Calculated properties

Calculations on trigonal NaKPH (P3m1) with BLYP yield a cell volume V of 99.17 Å³ and a number of formula units Z of 1.
With DFT (PBE), we obtain for TaMoN (P4/nmm) a cell volume V of 75.07 Å³, a number of formula units Z of 2 and a volume per atom of 12.51 Å³.
Calculations on monoclinic PtSnHf2Se8 (P2/m) with BEEF-vdW yield a cell volume V (Z = 1) of 332.0 Å³ and a volume per atom of 27.67 Å³.
With MACE-MPA-0 (machine-learned potential), we obtain for trigonal PdRh2 (P-3m1) a cell volume V of 43.58 Å³ and a number of formula units Z of 1.
With DFT (PBEsol), we obtain for HfZr3C4 (Pm-3m) a cell volume V of 100.8 Å³, a number of atoms in the cell of 8 and a volume per atom of 12.60 Å³.
With vdW-DF3-opt2, we obtain for trigonal CsNO3 (P31) a cell volume V of 766.4 Å³, a number of formula units Z of 9 and a volume per atom of 17.03 Å³.
With PET-OMat-S+D3(BJ) (machine-learned potential), we obtain for trigonal SbI3 a cell volume V (hexagonal axes) of 968.5 Å³ and a number of atoms in the cell of 24.
With PET-OMat-S (machine-learned potential), we obtain for rhombohedral Pd2TaScSi2 (R3m) a cell volume V (hexagonal axes) of 324.6 Å³ and a number of atoms in the cell of 18.
Calculations on orthorhombic Pt5Si3 (Pbam) with BEEF-vdW yield a cell volume V (Z = 2) of 249.2 Å³.
Calculations on monoclinic WCrSr2O6 (P21/c) with r2SCAN+U yield a cell volume V (Z = 2) of 242.6 Å³.
With DFT (r2SCAN), we obtain for orthorhombic Ag2RhBa3 (Pnma) a cell volume V (Z = 4) of 819.6 Å³.
With rVV10, we obtain for rhombohedral Sn3AgCu2Sb3 (R3) a cell volume V (hexagonal axes) of 690.7 Å³, a number of atoms in the cell of 27 and a volume per atom of 25.58 Å³.
Calculations on fluorite-type NiSi2 with SevenNet-0 (machine-learned potential) yield a cell volume V (12 atoms) of 160.8 Å³.
Calculations on hexagonal Hf3Y (P63/mmc) with DFT (r2SCAN) yield a cell volume V of 195.2 Å³, a number of formula units Z of 2 and a volume per atom of 24.40 Å³.
With DFT (PBEsol), we obtain for trigonal Sn2MgS3 (P-3m1) a cell volume V (Z = 1) of 131.0 Å³.
With PET-MAD-S 1.6 (machine-learned potential), we obtain for hexagonal CdCuLu (P63/mmc) a cell volume V of 117.4 Å³ and a number of atoms in the cell of 6.